Simulation summary

Task: estimate the BEEF-vdW, on RPBE's structures result for the (10-11) surface of NaPd6As4 (space group P-6m2).
Answer: E_ads of CO (BEEF-vdW) -1.07 eV